With DFT-LDA, we obtain for Hf2ZrS3Se3 in P3m1 a cell volume (9 atoms) of 198.2 Å³.